Computed values

According to PBEsol, HfTi3Ta4Cr4 [P2/m, monoclinic] has a unit cell volume of 183.9 Å³ and a number of formula units Z of 1.
At the HSE06 level, HfZrPd12In2 [I4/mmm, tetragonal] shows a volume of the conventional unit cell of 510.5 Å³ and a number of formula units Z of 2.
At the PBEsol level, CoPt2Cu2 [R3m, rhombohedral] shows a unit cell volume (hexagonal axes) of 194.1 Å³ and a number of atoms in the cell of 15.
According to PBE, MgFe2O4 [Fd-3m] (remark: not the ground state) has a unit cell volume of 623.3 Å³ and a number of atoms in the cell of 56.
At the HSE06+D3 level, Li2TiCl6 [R-3] shows a volume of the conventional unit cell (hexagonal axes, Z = 3) of 586.1 Å³.
According to RPBE, LiScO2 [P4_12_12, tetragonal] has a unit-cell volume (Z = 4) of 221.6 Å³.
At the HSE06 level, Pb2Hf7O16 [R-3] shows a cell volume (hexagonal axes, 75 atoms) of 936.0 Å³.
At the PBEsol level, TiW2Sb [P42/mmc] shows a unit cell volume of 131.3 Å³, a number of formula units Z of 2 and a volume per atom of 16.42 Å³.
According to r2SCAN, S [P3_121, trigonal] has a volume of the unit cell of 81.84 Å³ and a number of atoms in the cell of 3.
At the PBE level, HfTiNb2N4 [Pmm2] shows a cell volume (8 atoms) of 85.44 Å³.
According to r2SCAN, CuVO3 [C2/m, monoclinic] has a conventional cell volume (20 atoms) of 235.4 Å³.
At the PBEsol level, Ba2AgAuSb2 [Pc] shows a volume of the conventional unit cell of 364.6 Å³ and a number of formula units Z of 2.
According to SevenNet-0+D3(BJ) (machine-learned potential), BiAsF10 [P4/m, tetragonal] has a unit-cell volume of 189.9 Å³, a number of formula units Z of 1 and a volume per atom of 15.83 Å³.
According to r2SCAN+rVV10, Te3SeO8 [P2_1, monoclinic] has a unit cell volume of 342.5 Å³, a number of atoms in the cell of 24 and a volume per atom of 14.27 Å³.
According to HSE06, Pb15Zr16O45(TeO3) [P1, triclinic] has a conventional cell volume of 1165 Å³ and a number of formula units Z of 1.
According to vdW-DF-cx, BaHgTeS [Cmc21] has a cell volume (16 atoms) of 492.2 Å³ and a volume per atom of 30.76 Å³.
According to r2SCAN, Sc2Pd6Be [Fm-3m, cubic] has a unit-cell volume of 544.3 Å³ and a number of formula units Z of 4.
At the PBE level, rock-salt SiC [Fm-3m] shows a unit cell volume (Z = 4) of 66.92 Å³.
At the optB86b-vdW level, Y2Sc5GaN8 [C222, orthorhombic] shows a unit cell volume (32 atoms) of 385.4 Å³ and a volume per atom of 12.04 Å³.
At the r2SCAN+rVV10 level, SrMgSn2O6 [P4_2/nmc, tetragonal] shows a cell volume V of 482.4 Å³, a number of formula units Z of 4 and a volume per atom of 12.06 Å³.
At the r2SCAN level, Ca3ScAu4 [P4/mmm, tetragonal] shows a cell volume V (8 atoms) of 179.2 Å³.
At the PBEsol level, TiTaNb2C3 [R3m, rhombohedral] shows a conventional cell volume (hexagonal axes, 21 atoms) of 249.5 Å³ and a volume per atom of 11.88 Å³.
According to r2SCAN, CrNi6Sn [P4/mmm, tetragonal] has a unit cell volume of 93.92 Å³ and a number of atoms in the cell of 8.
At the rSCAN level, Al2O3 [P6_3/mmc, hexagonal] shows a conventional cell volume of 89.66 Å³ and a number of formula units Z of 2.